{"formula": "CuAuZr", "sg": "#107", "xc": "PBEsol", "unit cell volume (Z = 2) [Å³]": 100.0}
{"formula": "SnRuLi2N", "sg": "#123", "xc": "r²SCAN", "cell volume (Z = 1) [Å³]": 65.85, "volume per atom [Å³]": 13.17}
{"formula": "Cd2Ge2PBi2As", "sg": "#1", "xc": "PBEsol", "unit cell volume [Å³]": 225.5, "number of formula units Z": 1}
{"formula": "MgAuPd2", "sg": "P4/mmm", "xc": "EAM (force field)", "unit cell volume [Å³]": 66.17, "number of formula units Z": 1}
{"formula": "NbAg", "sg": "Cmmm", "xc": "PBE", "volume of the conventional unit cell (Z = 2) [Å³]": 71.64}
{"formula": "VCsN2", "sg": "#227", "xc": "r²SCAN", "conventional cell volume [Å³]": 575.7, "number of atoms in the cell": 32, "volume per atom [Å³]": 17.99}
{"formula": "Pt2RuSc3", "sg": "#123", "xc": "r²SCAN", "volume of the conventional unit cell (Z = 1) [Å³]": 102.7}
{"formula": "Ru3Al2", "sg": "I4/mmm", "xc": "r²SCAN", "unit cell volume (Z = 2) [Å³]": 133.3}